Cu7Pd3 (space group No. 12) by r2SCAN meta-GGA => real part ε_1 of the complex permittivity for 633 nm light -10, imaginary relative permittivity (2nk) at 633 nm 16
Os4TaTi5 (space group No. 123) by r2SCAN meta-GGA => volume per atom 15.2 Å^3/atom
UBaK2Te4 (space group No. 10) by r2SCAN+rVV10 => volume per atom 39.4 Å^3/atom
ZnCuCa2 (space group No. 160) by optPBE-vdW => calculated band gap 0.00 eV
SrF2(111) with a Ge(111) overlayer by r2SCAN+rVV10 => work of separation per unit area 0.359 J/m2, minimum atom–atom distance between film and substrate 3.38 Å, interface dipole potential step ΔV 0.0850 eV
BeLuRbS3 (space group No. 63) by r2SCAN meta-GGA => S 3p-band center vs. VBM (occupied states) -1.97 eV
WK2OCl5 (space group No. 107) by r2SCAN+U+rVV10 => valence-band hole effective mass within the ab plane 5.5 m0
AgZnRh4Sc2B (space group No. 107) by MACE-MPA-0 (machine-learned potential) => transverse sound velocity v_t of the polycrystalline aggregate 2.263 km/s, Θ_D (elastic) 308.6 K
Cr10SrO15 (space group No. 64) by r2SCAN+U shifted to the HSE06 gap => refractive index n_a at 589 nm 1.75, n (E ∥ b, λ = 589 nm) 1.09, refractive index n in the crystallographic c direction at λ = 589 nm 1.60
MgCa3Se4 (space group No. 123) by r2SCAN+rVV10 => energy above the convex hull 34 meV atom⁻¹, energy of cohesion 4.49 eV/atom, density 3.90 g/cc
AlW3 (space group No. 223) by r2SCAN meta-GGA => interband ε_2 at 3 eV 22, interband ε_2 at 5 eV 15
KRb4H5 (space group No. 166), Ca_{Rb} (site 2 of 2), substitution level 1/12 by r2SCAN meta-GGA => unit-cell parameter a 4.160 Å, lattice parameter c 50.61 Å, average distance from the impurity site to the 6 nearest atoms 2.403 Å, relative change in volume per atom -2.745 %
BeZnGe2As4 (space group I-4) by r2SCAN + SOC (remark: The undoped crystal's own electrons and holes change the coefficient by 10 μV/K or more up to 10¹⁸ per cm³ at 900 K, and the second set's often at heavier doping and lower temperature too. Those values hang on the gap, and on giving electrons and holes the same relaxation time. r2SCAN usually makes a gap too narrow. HSE06 gives these bands a gap of 1.20 eV) => intrinsic electron or hole concentration at 600 K 9.9e+15 per cm³, intrinsic electron or hole concentration at 900 K 3.4e+17 per cm³
Sr2YNi2AlO7 (space group Ima2) by r2SCAN+U shifted to the HSE06 gap => direct absorption onset at α = 1 μm⁻¹ 3.78 eV, calculated absorption onset energy minus bandgap 1.01 eV, direct absorption onset at α = 10 μm⁻¹ 4.80 eV, linear absorption coefficient (direct transitions, 589 nm) 0.00 per μm, maximum theoretical PV efficiency for a 0.5-micrometer-thick absorber (direct absorption only) 0.7 %
NiTa4S8 (space group P63/mmc) by r2SCAN meta-GGA => 3d orbital population per Ni atom (occupied states) 8.5, occupied Ni 3d band centre relative to E_F -2.92 eV, 5d orbital population per Ta atom (occupied states) 3.9, 3p orbital population per S atom (occupied states) 4.5, occupied S 3p band centre relative to E_F -3.94 eV
zinc gallium selenide (ZnGa2Se4) (space group No. 111) by r2SCAN meta-GGA => rms atomic displacement of zinc per Cartesian direction at 0 K 0.048 Å, rms atomic displacement of gallium per Cartesian direction at 0 K 0.044 Å, rms atomic displacement of selenium per Cartesian direction at 0 K 0.043 Å
IrRu2YB (space group No. 123) by r2SCAN meta-GGA => ρλ along the worst axis 17.8 ×10⁻¹⁶ Ω m²
HfScN2 (space group No. 194) by HSE06 hybrid DFT => calculated band gap 0.00 eV
PuMnAgO6 (space group No. 163) by r2SCAN meta-GGA => effective DOS N_v (T = 300 K) 5e+19 per cm³, splitting between the top valence band and the next same-spin band 0.00 eV, E_VBM − E_VBM(opposite spin) 0.50 eV
zinc(II) selenide (ZnSe) (space group No. 160), (11-20) facet, film 8.0 angstroms in thickness by HSE06 hybrid DFT => surface ionization energy 6.42 eV [measured: ZnSe (phase not stated): surface ionisation energy 6.82 eV (photothreshold)]
AgAuTe2 (space group Immm) by r2SCAN+rVV10 => interband ε_2 at 0.5 eV 23, interband ε_2 at 0.75 eV 16, interband ε_2 at 1 eV 24, interband ε_2 at 1.25 eV 19, interband ε_2 at 1.5 eV 19, interband ε_2 at 2 eV 14
Np2Sr3BaN6 (space group No. 12) by r2SCAN meta-GGA => net magnetization 0.00 μ_B/atom
PtMoTi3 (space group No. 63) by r2SCAN meta-GGA => Ti-3d N(E_F) per eV per Ti atom 0.66, Mo-4d N(E_F) per eV per Mo atom 0.33, Pt-5d N(E_F) per eV per Pt atom 0.10
SrBa2As2 (space group No. 164), -0.75% (0001) biaxial strain by r2SCAN meta-GGA => lowest zone-center optical phonon frequency (negative if imaginary) 69.69 cm-1